NdCr₂Fe₂Al₈ intermetallic in No. 69; r²SCAN; crystallographic density D_x: 4.66 g cm⁻³; energy relative to competing phases: 28 meV/atom; N(E_F): 0.34 per eV per atom
non-crystalline Si₃₁As₁₉Te₁₃Se₃₇; r²SCAN+rVV10 (remark: a learned potential made the glass); mass density ρ_m: 3.76 g cm⁻³
lithium hexahydroxostannate in No. 162; r²SCAN; crystallographic density D_x: 3.17 g cm⁻³; energy relative to competing phases: 44 meV/atom; E_coh: 3.93 eV per atom
molybdenum aluminum boride Mo₃Al₄B₂ in No. 11; r²SCAN; crystallographic density D_x: 5.90 g cm⁻³; energy relative to competing phases: 139 meV/atom; E_coh: 5.15 eV per atom; N(E_F): 0.49 per eV per atom
W₂V₂SSe₇ in No. 156; r²SCAN+D3(BJ); crystallographic density D_x: 7.273 g cm⁻³; mean distance to the closest neighbouring atom: 2.487 Å; lattice constant a: 3.295 Å; c-axis lattice parameter: 25.61 Å; mean distance between the tungsten site and the 6 closest atoms: 2.529 Å
LiMnC in P4/nmm; GGA-PBEsol; crystallographic density D_x: 4.05 g cm⁻³; energy relative to competing phases: 37 meV/atom; N(E_F): 0.45 per eV per atom
Li₂MgAg intermetallic in No. 225; r²SCAN; crystallographic density D_x: 3.56 g cm⁻³; energy relative to competing phases: 44 meV/atom; E_coh: 2.04 eV per atom; N(E_F): 0.37 per eV per atom
Ni₆GaGe₂Sb in No. 63; r²SCAN; crystallographic density D_x: 8.87 g cm⁻³; energy relative to competing phases: 88 meV/atom; E_coh: 4.31 eV per atom; N(E_F): 0.42 per eV per atom
potassium lithium yttrium iodide KLi₂YI₆ in No. 146; r²SCAN+rVV10; crystallographic density D_x: 4.08 g cm⁻³; energy relative to competing phases: 34 meV/atom; E_coh: 3.23 eV per atom
TaSiAs in No. 62; r²SCAN; crystallographic density D_x: 9.77 g cm⁻³; energy relative to competing phases: 79 meV/atom; E_coh: 5.61 eV per atom; N(E_F): 0.14 per eV per atom
Ca43Sc6Al17 in P1; r²SCAN; crystallographic density D_x: 1.98 g cm⁻³; energy relative to competing phases: 62 meV/atom; E_coh: 2.79 eV per atom; N(E_F): 0.38 per eV per atom
BeZn4Se4Te in R3m; r²SCAN; crystallographic density D_x: 5.222 g cm⁻³; mean distance to the closest neighbouring atom: 2.406 Å; lattice constant a: 4.007 Å; c-axis lattice parameter: 48.99 Å; mean distance between the beryllium site and the 4 closest atoms: 2.398 Å
gadolinium beryllium aluminum oxide GdBeAlO₄ in No. 62; r²SCAN; crystallographic density D_x: 5.70 g cm⁻³; energy relative to competing phases: 83 meV/atom; E_coh: 6.58 eV per atom
bismuth sulfide Bi₂S₅ in No. 4; r²SCAN+rVV10; crystallographic density D_x: 5.32 g cm⁻³; energy relative to competing phases: 27 meV/atom; E_coh: 3.22 eV per atom
molybdenum chromium phosphide MoCrP₂ in No. 187, non-spin-polarized; r²SCAN; crystallographic density D_x: 6.55 g cm⁻³; E_coh: 4.51 eV per atom; N(E_F): 0.476 per eV per atom
Fe4GaAl3 in Im-3m; GGA-PBEsol; crystallographic density D_x: 6.74 g cm⁻³; energy relative to competing phases: 13 meV/atom; N(E_F): 1.02 per eV per atom
Co₂Sb₂Se₅ in No. 31; r²SCAN+rVV10; crystallographic density D_x: 6.85 g cm⁻³; energy relative to competing phases: 99 meV/atom; E_coh: 3.46 eV per atom; N(E_F): 0.39 per eV per atom
yttrium palladium bismuth phosphide Y₂Pd₁₂BiP in No. 139; r²SCAN; crystallographic density D_x: 10.50 g cm⁻³; mean distance to the closest neighbouring atom: 2.670 Å; lattice constant a: 7.981 Å; c-axis lattice parameter: 8.416 Å; mean distance between the phosphorus site and the 12 closest atoms: 2.783 Å
SrSi2O5 in C2/c; r²SCAN; crystallographic density D_x: 3.32 g cm⁻³; energy relative to competing phases: 28 meV/atom; E_coh: 6.32 eV per atom
CaYCuSeS2 in Cmcm; r²SCAN (remark: elastically unstable); crystallographic density D_x: 4.24 g cm⁻³
CdGaSbTe in No. 160; r²SCAN+rVV10; crystallographic density D_x: 5.72 g cm⁻³; energy relative to competing phases: 42 meV/atom; E_coh: 2.73 eV per atom
Na₂LaInPb₄ intermetallic in No. 139; r²SCAN+rVV10; crystallographic density D_x: 8.27 g cm⁻³; energy relative to competing phases: 41 meV/atom; E_coh: 3.07 eV per atom; N(E_F): 0.50 per eV per atom
zirconium titanium cobalt germanide ZrTi₃Co₄Ge₄ in No. 6; r²SCAN; crystallographic density D_x: 7.499 g cm⁻³; mean distance to the closest neighbouring atom: 2.443 Å; lattice constant a: 6.304 Å; b lattice parameter: 3.817 Å; c-axis lattice parameter: 7.003 Å; β angle of the conventional unit cell: 90.12 degrees
BiNiTeO₆ in No. 163; r²SCAN+U; crystallographic density D_x: 7.24 g cm⁻³
non-crystalline (Bi₂O₃)₀.₅₆(Ta₂O₅)₀.₄₄; r²SCAN+rVV10 (remark: a learned potential made the glass); dens.: 8.309 g cm⁻³; Young's modulus of elasticity: 69.576 GPa; avg. CN of cations: 5.672; bond length averaged over all bonds: 2.168 Å; per-atom formation energy: -2.251 eV per atom
non-crystalline Ge₁₃As₂₄Te₆₃; r²SCAN+rVV10 (remark: a learned potential made the glass); dens.: 5.321 g cm⁻³; Young's modulus of elasticity: 18.934 GPa; mean coordination number: 2.563; bond length averaged over all bonds: 2.654 Å; per-atom formation energy: 0.090 eV per atom
cesium holmium cadmium telluride CsHoCdTe₃ in No. 63; r²SCAN+rVV10; crystallographic density D_x: 5.97 g cm⁻³; energy relative to competing phases: -19 meV/atom; vs observed: density 5.977 g/cm³ (orthorhombic, X-ray density)
lanthanum bismuth hafnium oxide LaBiHfO₅ in No. 14, non-spin-polarized; r²SCAN+rVV10; crystallographic density D_x: 8.21 g cm⁻³; E_coh: 6.52 eV per atom
SrAs2O6 in P-31m; r²SCAN; crystallographic density D_x: 4.93 g cm⁻³; energy relative to competing phases: -93 meV/atom; E_coh: 4.66 eV per atom
strontium yttrium scandium telluride SrYScTe₄ in No. 62; r²SCAN; crystallographic density D_x: 5.28 g cm⁻³; energy relative to competing phases: 4 meV/atom; E_coh: 4.42 eV per atom
Ge₆Se₅Te in No. 12; r²SCAN; crystallographic density D_x: 5.767 g cm⁻³; mean distance to the closest neighbouring atom: 2.776 Å; lattice constant a: 6.949 Å; b lattice parameter: 12.10 Å; c-axis lattice parameter: 6.964 Å; β angle of the conventional unit cell: 109.6 degrees
calcium copper magnesium oxide Ca₃Cu₁₂MgO₁₆ in No. 202; HSE; crystallographic density D_x: 5.72 g cm⁻³; energy relative to competing phases: 37 meV/atom